DFT results

Within DFT (r2SCAN), the (110) CsCl-type CoZr surface (terminated by CoZr over CoZr) is found to have a site-projected magnetic moment of the outermost Co atoms of 1.21 μ_B.